MgRhSi3 [Imm2] by r2SCAN -> volume-normalised absorption cross-section of a small spherical particle in water over 400–700 nm 12 μm²/μm³, volume-normalised absorption cross-section of a small spherical particle in water over 700–1350 nm 3.7 μm²/μm³
4H-gold [P6_3/mmc] by r2SCAN -> volume-normalised absorption cross-section of a small spherical particle in water over 400–700 nm 31 μm²/μm³, volume-normalised absorption cross-section of a small spherical particle in water over 700–1350 nm 1.0 μm²/μm³
RhPdZnIn [F-43m] by r2SCAN -> volume-normalised absorption cross-section of a small spherical particle in water over 400–700 nm 24 μm²/μm³, volume-normalised absorption cross-section of a small spherical particle in water over 700–1350 nm 7.9 μm²/μm³
Pt3Cu2Zn [P-3m1] by r2SCAN -> volume-normalised absorption cross-section of a small spherical particle in water over 400–700 nm 17 μm²/μm³, volume-normalised absorption cross-section of a small spherical particle in water over 700–1350 nm 4.7 μm²/μm³